Simulation summary

Calculations on BiSn2Zn2AsSb2 (P1, no. 1) with PBEsol yield a unit cell volume (Z = 1) of 239.7 Å³.

Calculations on Ba3HfZr2O9 (Cmmm) with MACE-MPA-0 (machine-learned potential) yield a conventional cell volume of 457.1 Å³, a number of atoms in the cell of 30 and a volume per atom of 15.24 Å³.

With r2SCAN+rVV10, we obtain for CsCuZrS3 (Cmcm) a unit cell volume of 565.9 Å³, a number of atoms in the cell of 24 and a volume per atom of 23.58 Å³.

With r2SCAN+rVV10, we obtain for VHf2Se6 (C2/m, no. 12) a unit-cell volume of 437.9 Å³ and a number of formula units Z of 2.

With PET-OMat-S (machine-learned potential), we obtain for FeBiO3 (R3c, no. 161) (remark: not the ground state) a conventional cell volume (hexagonal axes, 30 atoms) of 387.9 Å³ and a volume per atom of 12.93 Å³.

With PBE, we obtain for VTaO5 (P2/m, no. 10) (remark: doubtful: it relaxed to a cell whose proportions differ from the given one's by over 8%) a unit cell volume (14 atoms) of 224.3 Å³ and a volume per atom of 16.02 Å³.

Calculations on GaAuTi4C2 (P-6m2, no. 187) with SevenNet-0 (machine-learned potential) yield a cell volume V of 112.4 Å³ and a number of atoms in the cell of 8.

Calculations on CuV3P4O16 (Pm, no. 6) with r2SCAN+U yield a unit cell volume of 275.0 Å³, a number of formula units Z of 1 and a volume per atom of 11.46 Å³.

Calculations on TiBaKF6 (C2/c, no. 15) with r2SCAN+U yield a volume of the conventional unit cell of 660.2 Å³ and a number of formula units Z of 4.

Calculations on NbGaO4 (I-4, no. 82) with optPBE-vdW yield a cell volume (12 atoms) of 279.8 Å³.

With MACE-MPA-0 (machine-learned potential), we obtain for ZrAgNi4 (F-43m) a unit cell volume (Z = 4) of 325.5 Å³ and a volume per atom of 13.56 Å³.

With r2SCAN+U, we obtain for MnBa3Sb2O9 (P-3m1, no. 164) a unit cell volume (15 atoms) of 209.8 Å³ and a volume per atom of 13.99 Å³.